We ran PET-OMat-S (machine-learned potential) on NiAl4Ga in P4/mmm, tetragonal and found that its unit cell volume (6 atoms) is 100.9 Å³ and its volume per atom is 16.82 Å³.

We ran HSE06+D3 on MgCrC2O6 in C2/m and found that its unit cell volume is 448.8 Å³ and its number of atoms in the cell is 40.

When TmAgTe2 in P-421m is calculated with r2SCAN, the unit cell volume (8 atoms) is 231.6 Å³.

We ran r2SCAN+D3(BJ) on Cu2Ge in Fm-3m, cubic and found that its unit cell volume (Z = 4) is 174.7 Å³.

We ran PET-OMat-S (machine-learned potential) on wurtzite manganese mononitride and found that its unit cell volume is 40.54 Å³, its number of formula units Z is 2 and its volume per atom is 10.13 Å³.

We ran r2SCAN on BiIn2O5 in C2/c and found that its unit cell volume (32 atoms) is 452.5 Å³.

When ScGaAl2O6 in R3, rhombohedral is calculated with PBEsol, the unit cell volume (hexagonal axes) is 287.6 Å³ and the number of formula units Z is 3.

When Nb2VGe6 in C222, orthorhombic is calculated with HSE06, the unit cell volume (Z = 2) is 277.6 Å³.

When KSrSb in P63/mmc, hexagonal is calculated with r2SCAN, the unit cell volume is 212.3 Å³ and the number of formula units Z is 2.

When VMoIrCu in Pmmm, orthorhombic is calculated with r2SCAN, the unit cell volume is 54.11 Å³ and the number of atoms in the cell is 4.

When LaYSb2 in R-3m, rhombohedral is calculated with r2SCAN+rVV10, the unit cell volume (hexagonal axes) is 385.6 Å³, the number of formula units Z is 3 and the volume per atom is 32.13 Å³.

We ran r2SCAN on Li2Be7Nb2O11 in R3m, rhombohedral and found that its unit cell volume (hexagonal axes) is 520.7 Å³ and its number of atoms in the cell is 66.